We ran r2SCAN+rVV10 on Y3Tm4P3S6 [P31m, no. 157] and found that its unit cell volume is 378.9 Å³, its number of formula units Z is 1 and its volume per atom is 23.68 Å³. We ran DFT (PBE) on Sc2Ni3Ge5 [Ibam] and found that its cell volume (40 atoms) is 631.2 Å³. We ran rVV10 on C4H12P10S8 [P-1, no. 2] and found that its unit cell volume is 561.0 Å³, its number of atoms in the cell is 34 and its volume per atom is 16.50 Å³. We ran r2SCAN meta-GGA on Ti4C3O [R-3m] and found that its volume of the unit cell (hexagonal axes, Z = 3) is 242.6 Å³. We ran DFT-LDA on Sb3O4I [P4/mmm] and found that its unit cell volume (Z = 1) is 137.6 Å³. We ran r2SCAN meta-GGA on NbTaSr2O7 [Cm, no. 8] and found that its unit cell volume is 392.2 Å³ and its number of formula units Z is 2. When HHgCl3 [P-1, no. 2] is calculated with DFT-LDA, the cell volume V (Z = 2) is 219.8 Å³. We ran r2SCAN meta-GGA on Sr3Al2O6 [Cm] and found that its volume of the unit cell (Z = 2) is 371.8 Å³.